Calculated properties

compound  symmetry  theory  resistivity times mean free path along worst axis [×10⁻¹⁶ Ω m²]
Sr2Pd3GaSi4  P-4m2  r²SCAN  29.0
Hf3RhN  Cmcm  r²SCAN  39.7
PdAg2Zn  P4/mmm  r²SCAN  20.2
VMnRh6  P4/mmm  r²SCAN  15.6